First-principles data

| compound | symmetry | functional | result |
|---|---|---|---|
| La2Mo2Te5 | P21/m, no. 11 | r²SCAN+rVV10 | unit cell volume (54 atoms) 1699 Å³ |
| Ni2NCl | P-4m2, no. 115 | DFT-PBEsol | unit cell volume (4 atoms) 49.70 Å³ |